DFT results

Calculations on W2Mo2S7Se (Pm) with PET-OMAD-S+D3(BJ) (machine-learned potential) yield a unit cell volume (12 atoms) of 199.7 Å³.
Calculations on PbHf₂ZrO₇ (#11) with DFT (PBEsol) yield a unit-cell volume of 316.4 Å³ and a number of formula units Z of 2.
Calculations on Hg₂S (#224) with PW91 yield a unit cell volume (Z = 2) of 234.3 Å³ and a volume per atom of 39.05 Å³.
Calculations on K₂BaSnI₆ (#146) with r2SCAN meta-GGA yield a conventional cell volume (hexagonal axes) of 1485 Å³ and a number of formula units Z of 3.
With r2SCAN+U, we obtain for AgCdFeF₆ (#102) a conventional cell volume (Z = 2) of 260.6 Å³.
With r2SCAN meta-GGA, we obtain for SnGe (#166) a volume of the unit cell (hexagonal axes, 12 atoms) of 349.7 Å³ and a volume per atom of 29.14 Å³.
Calculations on triclinic TlSbS₂ with revPBE+D3 (remark: D3 may have made this false) yield a volume of the conventional unit cell of 445.3 Å³ and a number of atoms in the cell of 16.
Calculations on C₄H₉NO₂S (#2) with r2SCAN+rVV10 yield a unit cell volume (34 atoms) of 286.6 Å³.
Calculations on Zr₂GaGe (#11) with r2SCAN meta-GGA yield a unit cell volume (8 atoms) of 151.4 Å³.
With DFT (PBEsol), we obtain for ScInN2 (R-3m) a cell volume V (hexagonal axes) of 142.3 Å³, a number of formula units Z of 3 and a volume per atom of 11.86 Å³.
Calculations on Ti₂V₃Rh (#166) with OFR2 yield a unit cell volume (hexagonal axes, Z = 3) of 262.8 Å³ and a volume per atom of 14.60 Å³.
Calculations on Bi2S3 (R-3c) with r2SCAN meta-GGA yield a volume of the conventional unit cell (hexagonal axes) of 834.7 Å³ and a number of formula units Z of 6.
Calculations on MgB (P63/mmc) with r2SCAN+rVV10 yield a unit cell volume of 52.43 Å³, a number of atoms in the cell of 4 and a volume per atom of 13.11 Å³.
Calculations on BeCd₃HgTe₅ (#1) with PET-OMat-S (machine-learned potential) yield a volume of the unit cell of 331.3 Å³, a number of atoms in the cell of 10 and a volume per atom of 33.13 Å³.
With r2SCAN meta-GGA, we obtain for Ba5Zn5In (P-6m2) a unit cell volume (Z = 1) of 352.1 Å³.
Calculations on Ag₃Cd (#58) with DFT (PBEsol) yield a volume of the unit cell of 138.7 Å³, a number of atoms in the cell of 8 and a volume per atom of 17.34 Å³.
Calculations on Na₃ScI₆ (#225) with DFT (PBE) yield a cell volume (Z = 4) of 1701 Å³.
With r2SCAN meta-GGA, we obtain for Ca₃Ni₂Zn₂P₄ (#164) a cell volume V (Z = 1) of 200.3 Å³.
Calculations on NbMo₆ (#166) with PET-OMat-S (machine-learned potential) yield a unit cell volume (hexagonal axes) of 338.3 Å³ and a number of atoms in the cell of 21.
With r2SCAN meta-GGA, we obtain for CaY₃Rh₄ (#123) a volume of the conventional unit cell of 158.3 Å³, a number of formula units Z of 1 and a volume per atom of 19.79 Å³.
With DFT (PBEsol), we obtain for NaSe (#64) a unit cell volume (16 atoms) of 373.2 Å³.
With r2SCAN meta-GGA, we obtain for Nb₄FeGe (#124) a conventional cell volume (Z = 2) of 198.7 Å³.
With OFR2, we obtain for IrCu₄Al₅ (#83) a conventional cell volume (Z = 1) of 129.2 Å³.
With r2SCAN meta-GGA, we obtain for Ag₃In (#194) a cell volume of 146.7 Å³ and a number of atoms in the cell of 8.